Task: estimate the HSE06 result for trigonal Ta<sub>2</sub>Nb<sub>2</sub>CN (space group P3m1) (-2% biaxial strain parallel to (0001)).
Answer: computed E<sub>g</sub> 0.00 eV

Q: What does HSE06 give for triclinic MgAg<sub>2</sub>GeSe<sub>4</sub> (space group P1)?
A: The computed E<sub>g</sub> is 1.12 eV.

Task: estimate the optB88-vdW result for monoclinic Al<sub>2</sub>Se<sub>5</sub> (space group C2/m).
Answer: computed E<sub>g</sub> 1.19 eV

Q: What does GGA-PBEsol give for monoclinic Ca<sub>4</sub>FeNi<sub>2</sub>C<sub>5</sub> (space group C2/m) (+1.5% biaxial strain parallel to (001)) (remark: not the ground state)?
A: The computed E<sub>g</sub> is 0.00 eV.

Task: estimate the r²SCAN result for orthorhombic NbCoNi<sub>2</sub> (space group Amm2).
Answer: computed E<sub>g</sub> 0.00 eV

Task: estimate the optPBE-vdW result for orthorhombic WRh<sub>2</sub>Co (space group Ama2).
Answer: computed E<sub>g</sub> 0.00 eV

Q: What does r2SCAN+rVV10 give for triclinic Au<sub>10</sub>Se<sub>15</sub>S<sub>7</sub>O<sub>21</sub> (space group P1) (non-spin-polarized)?
A: The computed E<sub>g</sub> is 0.61 eV.

Q: What does HSE06 give for a random solid solution of Y<sub>0.667</sub>In<sub>5.333</sub>WO<sub>12</sub> (space group R-3)?
A: The computed E<sub>g</sub> is 3.80 eV.

Q: What does r²SCAN give for orthorhombic HoPS (space group Pnma) (remark: 4f levels left out)?
A: The computed E<sub>g</sub> is 0.43 eV.

Task: estimate the HISS result for the (100) surface of InAlAsSb (space group Pmmn) (22.5 Å film).
Answer: computed E<sub>g</sub> 0.00 eV

Task: estimate the r²SCAN result for tetragonal Zr<sub>5</sub>Fe<sub>4</sub>Au (space group P4/mmm).
Answer: computed E<sub>g</sub> 0.00 eV

Q: What does r²SCAN give for monoclinic Cu<sub>2</sub>Nb<sub>4</sub>O<sub>11</sub> (space group C2/c)?
A: The computed E<sub>g</sub> is 0.96 eV.

Task: estimate the DD-r2SCANH with spin-orbit coupling result for monoclinic SrCa<sub>4</sub>O<sub>5</sub> (space group C2/m).
Answer: computed E<sub>g</sub> 6.53 eV

Task: estimate the HSE12s result for CsScCdS3 (space group Cmcm).
Answer: computed E<sub>g</sub> 3.34 eV

Task: estimate the HSE06 result for monoclinic V<sub>10</sub>CuAu (space group C2/m) (applied [010]–[100] shear of +3%).
Answer: computed E<sub>g</sub> 0.00 eV

Task: estimate the HSE06 result for tetragonal Zn<sub>2</sub>TeSe (space group P-4m2).
Answer: computed E<sub>g</sub> 1.99 eV
Experimentally, ZnSe0.5Te0.5 (alloy, F-43m) has a band gap of 2.3 eV.

Q: What does r²SCAN give for BaCoP (space group Cmce)?
A: The computed E<sub>g</sub> is 0.00 eV.

Task: estimate the HSE06 result for ZnVO3 (space group P-1).
Answer: computed E<sub>g</sub> 3.03 eV

Q: What does HISS give for monoclinic In<sub>2</sub>Al<sub>2</sub>As<sub>2</sub>PSb (space group Cm)?
A: The computed E<sub>g</sub> is 1.18 eV.

Q: What does LAK give for rhombohedral PdAl (space group R-3m)?
A: The computed E<sub>g</sub> is 0.00 eV.

Task: estimate the r²SCAN result for Cr3SnC6SbTe2 (space group P21/m).
Answer: computed E<sub>g</sub> 0.00 eV

Task: estimate the HSE06 result for triclinic Dy<sub>4</sub>Zr<sub>3</sub>O<sub>12</sub> (space group P-1) (remark: 4f levels left out).
Answer: computed E<sub>g</sub> 5.83 eV

Task: estimate the r2SCAN+U+rVV10 result for KNaCuBr4 (space group P21/m).
Answer: computed E<sub>g</sub> 0.68 eV

Q: What does r²SCAN give for orthorhombic NiCu<sub>6</sub>Sn (space group Pmmn)?
A: The computed E<sub>g</sub> is 0.00 eV.